DFT results

Crystal; Space group; Theory; Result
Cu6FeO8; Fm-3m, No. 225; r²SCAN+U; "cell volume 743.4 Å³; number of atoms in the cell 60"
Cd5Zn2Te7; R3m, No. 160; MACE-MPA-0 (machine-learned potential); "conventional cell volume (hexagonal axes) 1459 Å³; number of atoms in the cell 42"
YMg2Sb2; P-3m1, No. 164; r²SCAN+rVV10; conventional cell volume (5 atoms) 134.0 Å³
MgYScPt2; I-4m2; TM; "unit cell volume 204.8 Å³; number of atoms in the cell 10; volume per atom 20.48 Å³"
Mg7In8CrF40; P-1, No. 2; r2SCAN meta-GGA; volume of the conventional unit cell (Z = 1) 738.1 Å³
AlHTe; I2_12_12_1, No. 24; r2SCAN meta-GGA; "unit-cell volume 298.6 Å³; number of atoms in the cell 12"
ScRuSn; I4/mmm, No. 139; r2SCAN meta-GGA; "unit cell volume 244.3 Å³; number of formula units Z 4"
SrCdSbF; P4/nmm, No. 129; DFT (PBEsol); "unit-cell volume 183.1 Å³; number of formula units Z 2"
CoAg; P-6m2; PET-OMat-S (machine-learned potential); unit cell volume (2 atoms) 29.10 Å³
half-Heusler ScPtSb; F-43m; r²SCAN+rVV10; "volume of the unit cell (Z = 4) 253.7 Å³; volume per atom 21.14 Å³"
TiTe3; P21/m; vdW-DF3-opt2; "unit cell volume 213.6 Å³; number of atoms in the cell 8"
Li2CuAs; P6_3/mmc, No. 194; r²SCAN+rVV10; unit cell volume (Z = 2) 117.0 Å³
tetragonal CdP2; -; DFT-LDA; "unit cell volume (Z = 8) 531.1 Å³; volume per atom 22.13 Å³"
TaZrC; P31m; HSE06 hybrid DFT; cell volume V (9 atoms) 136.2 Å³
Zr3Ni6Al2; R-3m, No. 166; r2SCAN meta-GGA; cell volume V (hexagonal axes, Z = 3) 475.2 Å³
Li2BiNbO6; R3, No. 146; DFT (PBEsol); cell volume V (hexagonal axes, 30 atoms) 353.6 Å³